DFT results

| compound | space group | case | theory | result |
|---|---|---|---|---|
| Ag2 As1 O6 V1 | P-1, triclinic | - | r2SCAN meta-GGA | As a-axis RMS displacement at 298 K 0.073 Å; rms vibrational amplitude of As in the b direction at 298 K 0.103 Å; root mean square atomic displacement (As, ∥ c, 298 K) 0.090 Å; O a-axis RMS displacement at 298 K 0.109 Å; rms vibrational amplitude of O in the b direction at 298 K 0.127 Å; root mean square atomic displacement (O, ∥ c, 298 K) 0.121 Å |
| Si3 Sn1 | Pmmn, orthorhombic | (010) in-plane biaxial strain of -2.25% | r2SCAN meta-GGA | volume 23 Å^3/atom |